First-principles data

With r²SCAN, we obtain for FeIr5Mg2Si2 (P4/mbm) an EFG Vzz (Mg) of 0.85 ×10²¹ V/m², a η of the EFG at Mg of 0.76, a magnitude of the Mg quadrupole coupling constant of 4.07 MHz, a Mg NQR frequency ν_NQR (highest line) of 1.12 MHz, an EFG Vzz (Fe) of -2.01 ×10²¹ V/m² and a η of the EFG at Fe of 0.00.